Simulation summary

When CsAc2CuSe3S in Cmcm is calculated with DFT (r2SCAN), the unit cell volume (32 atoms) is 1023 Å³.
We ran OFR2 on Fe7Al in Fm-3m and found that its unit cell volume (Z = 4) is 372.9 Å³.
We ran DFT (r2SCAN) on LiMoN2 in R3m and found that its unit cell volume (hexagonal axes) is 115.4 Å³ and its number of atoms in the cell is 12.
When SrSc2SiO6 in P-1 is calculated with DFT (r2SCAN), the unit cell volume is 265.0 Å³ and the number of atoms in the cell is 20.